DFT results

[HSE06 + spin-orbit coupling] CaZn(CO3)2 (R-3), electrons: peak thermoelectric power factor per relaxation time at 300 K = 4.7 ×10¹⁰ W/(m K² s), peak thermoelectric power factor per relaxation time at 600 K = 13 ×10¹⁰ W/(m K² s), peak thermoelectric power factor per relaxation time at 900 K = 22 ×10¹⁰ W/(m K² s)
[r2SCAN] Hf3TiIn intermetallic (Cmcm, orthorhombic): calculated energy gap including spin-orbit interaction = 0.00 eV
[r2SCAN] hafnium titanium tin carbide HfTi2SnC (P4/mmm, tetragonal): 400–700 nm absorption cross section per volume of a sphere in water in the small-particle limit = 12 μm²/μm³, 700–1350 nm absorption cross section per volume of a sphere in water in the small-particle limit = 5.7 μm²/μm³
[r2SCAN] YPt2Zn2 intermetallic (P2_1/m, monoclinic): unscreened Drude ħω_p = 4.40 eV, smallest eigenvalue of the unscreened plasma frequency tensor = 3.21 eV, lowest bulk plasmon energy = 12.15 eV, −Re(ε)/Im(ε) at a wavelength of 633 nm = 0.32, percentage of solar radiation absorbed by an opaque slab = 39 %, visible light transmittance of a 10 nm film = 35 %
[HSE06] C5H4N4S (Ibam, orthorhombic): calculated lowest direct bandgap = 3.12 eV, calculated energy gap including spin-orbit interaction = 3.10 eV
[r2SCAN] uklonskovite (NaMg(SO4)F·2H2O): r.m.s. amplitude of vibration of oxygen parallel to the a axis at 298 K = 0.118 angstrom, rms displacement of O along the b axis at 298 K = 0.126 angstrom, root-mean-square displacement of oxygen along the c axis at 298 K = 0.116 angstrom, r.m.s. amplitude of vibration of fluorine parallel to the a axis at 298 K = 0.110 angstrom, rms displacement of F along the b axis at 298 K = 0.081 angstrom, root-mean-square displacement of fluorine along the c axis at 298 K = 0.119 angstrom
[HSE12s] NaHgSbS4 (I-4): calculated smallest direct gap = 2.862 eV
[r2SCAN] thallium yttrium beryllium fluoride TlYBeF6 (P2_1/m, monoclinic): bandgap (r2SCAN, SOC not included) = 5.95 eV